First-principles data

## Zr<sub>4</sub>NbN<sub>5</sub> [No. 166]
r2SCAN meta-GGA results
unit-cell volume (hexagonal axes): 353.5 Å³
number of atoms in the cell: 30

## TaNb<sub>5</sub>CN<sub>5</sub> [No. 156]
r2SCAN meta-GGA results
unit-cell volume: 130.2 Å³
number of atoms in the cell: 12

## PtSi [No. 198]
DFT (PBE) results
unit cell volume: 121.8 Å³
number of atoms in the cell: 8

## Pb<sub>4</sub>Po<sub>3</sub>Te [No. 221]
mBEEF results
unit-cell volume (Z = 1): 283.5 Å³

## WAlC2 [P3m1]
PET-OMat-S (machine-learned potential) results
cell volume: 51.18 Å³
number of formula units Z: 1

## RbLaMnO<sub>3</sub> [No. 12]
PBE+U results
unit cell volume (Z = 4): 427.0 Å³

## ZrHfTa<sub>3</sub>Co [No. 139]
r2SCAN meta-GGA results
unit cell volume: 430.8 Å³
number of formula units Z: 4

## RuP [No. 12]
PET-OMat-S (machine-learned potential) results
volume of the unit cell (8 atoms): 110.9 Å³

## Zr2HfN [P63/mmc]
HSE06 hybrid DFT results
volume of the unit cell (Z = 2): 142.5 Å³
volume per atom: 17.81 Å³

## Ti3Zr2N5 [R-3m]
DFT-LDA results
unit cell volume (hexagonal axes): 303.6 Å³
number of atoms in the cell: 30

## NaCaIrH<sub>6</sub> [No. 129]
DFT-LDA results
unit-cell volume: 177.9 Å³
number of formula units Z: 2

## Na<sub>6</sub>HfF<sub>12</sub> [No. 2]
r2SCAN meta-GGA results
unit cell volume: 263.5 Å³
number of atoms in the cell: 19

## YSc<sub>2</sub>Pd<sub>9</sub> [No. 123]
r2SCAN meta-GGA results
unit-cell volume: 194.2 Å³
number of formula units Z: 1

## ZrGa<sub>3</sub> [No. 221]
DFT (PBEsol) results
conventional cell volume (Z = 1): 67.20 Å³

## Hg<sub>4</sub>S<sub>3</sub>Se [No. 31]
Stillinger-Weber (force field) results
unit-cell volume: 413.5 Å³
number of atoms in the cell: 16
volume per atom: 25.84 Å³

## YZrCoNiSb2 [R3m]
r2SCAN meta-GGA results
cell volume (hexagonal axes, 18 atoms): 356.6 Å³
volume per atom: 19.81 Å³

## AgAl<sub>5</sub> [No. 12]
EAM (force field) results
unit cell volume: 199.8 Å³
number of formula units Z: 2
volume per atom: 16.65 Å³

## VPd<sub>3</sub>Cu<sub>2</sub> [No. 123]
MS-PBEl results
unit cell volume (Z = 1): 80.18 Å³

## ScInBN<sub>3</sub> [No. 164]
DFT (PBEsol) results
unit cell volume: 149.7 Å³
number of formula units Z: 2
volume per atom: 12.47 Å³

## WZnAl2 [Fmmm]
optB88-vdW results
conventional cell volume: 240.1 Å³
number of atoms in the cell: 16
volume per atom: 15.01 Å³

## Hg<sub>4</sub>MgSeTe<sub>4</sub> [No. 160]
r2SCAN meta-GGA results
unit cell volume (hexagonal axes): 1019 Å³
number of formula units Z: 3

## SnSiO<sub>4</sub> [No. 216]
MACE-MPA-0 (machine-learned potential) results
conventional cell volume (24 atoms): 550.2 Å³

## Mn<sub>2</sub>NiPtSi<sub>2</sub> [No. 26]
r2SCAN meta-GGA results
volume of the unit cell: 158.3 Å³
number of atoms in the cell: 12

## RuPb<sub>2</sub>H<sub>6</sub> [No. 225]
r2SCAN+rVV10 results
cell volume: 414.4 Å³
number of atoms in the cell: 36

## In<sub>4</sub>HgSeTe<sub>2</sub> [No. 10]
r2SCAN meta-GGA results
unit cell volume (Z = 1): 226.9 Å³
volume per atom: 28.36 Å³

## BaCd2S3 [Cmmm]
PET-MAD-S 1.6 (machine-learned potential) results
unit-cell volume (12 atoms): 333.1 Å³

## AgZnGaTe<sub>3</sub> [No. 8]
r2SCAN+rVV10 results
unit cell volume (12 atoms): 354.7 Å³

## Ca4PdAg3 [P4/mmm]
r2SCAN meta-GGA results
volume of the unit cell: 192.9 Å³
number of formula units Z: 1

## TaS [No. 194]
HSE06 hybrid DFT results
unit cell volume: 60.43 Å³
number of atoms in the cell: 4

## MgSnO<sub>2</sub> [No. 74]
PET-MAD-S 1.6+D3(BJ) (machine-learned potential) results
unit cell volume: 261.8 Å³
number of formula units Z: 4

## Cu<sub>2</sub>O [No. 224]
r2SCAN+U+rVV10 results
cell volume V: 76.68 Å³
number of atoms in the cell: 6

## Ga4N2PAs [Cm]
DFT (PBEsol) results
volume of the conventional unit cell: 256.9 Å³
number of atoms in the cell: 16